Calculated properties

| Compound | Space group | Case | Method | Remark | Computed band gap [eV] |
|---|---|---|---|---|---|
| Rh6CaSiP3 | #187 | - | r2SCAN | - | 0.00 |
| FeTa2Si2 | #127 | - | HSE06 | - | 0.00 |
| NbAlO4 | #13 | - | HISS+SOC | - | 5.55 |
| Bi2Rb3Cl6F3 | #164 | - | r2SCAN+rVV10 | - | 3.50 |
| Be3ZnTe4 | #121 | - | DD-RSH-CAM with spin-orbit coupling | - | 2.68 |
| UY2Tl3Se6 | #12 | - | HSE06 | - | 1.60 |
| AgHS | #39 | - | HISS | - | 3.34 |
| Ni2P2Se3S3 | P1 | - | HSE06 | - | 2.66 |
| ordered VPdGe0.5Si0.5 | #26 | fixed Ta2Pd2GeSi cell | HSEsol | - | 0.00 |
| chalcopyrite BeSiN2 | #122 | - | HSE06 | - | 4.87 |
| UNa2Br6 | #162 | - | HSE06 | - | 3.11 |
| ReZnO3 | #155 | - | HSE06 | - | 2.59 |
| InNi2PdSb | #156 | +1% biaxial strain parallel to (0001) | HISS+SOC | - | 0.00 |
| ZrBi2O5 | #5 | - | r2SCAN+rVV10 | - | 2.05 |
| C4H4N2O2 | #61 | - | r2SCAN+rVV10 | - | 4.87 |
| In2AuSrGe | #107 | - | BEEF-vdW | - | 0.00 |
| rhodochrosite (MnCO3) | #167 | - | SCAN | - | 3.41 |
| ErLa2K3Se6 | #12 | - | HSE06 | 4f levels left out | 2.91 |
| Pu3KBr8 | #221 | - | HSE06 | - | 0.00 |
| Sn2InTe2Br | #63 | - | r2SCAN+rVV10 | - | 0.00 |
| RbK3Mn2F12 | P-4m2 | - | HSE06 | - | 5.79 |
| Pb3Mg2S4Se (11-20) surface | #166 | thickness t = 8.0 Å | HSEsol | doubtful: the cells may differ in a second way, such as a distortion that only some of them made, so their differences needn't come from the stated change | 2.36 |
| CrB-type CaSi | #63 | -3% strain along the [100] axis, no transverse cell relaxation | r2SCAN | - | 0.00 |
| SrIrAs | P63/mmc | - | HSE06 | - | 0.00 |